K2YIO6 in Fm-3m | DFT-r2SCAN | theoretical minimum vertical gap between the valence and conduction bands: 3.11 eV | theoretical E_g (with SOC): 3.09 eV
SiOS in C2221 | DFT-HSE06 | theoretical minimum vertical gap between the valence and conduction bands: 4.40 eV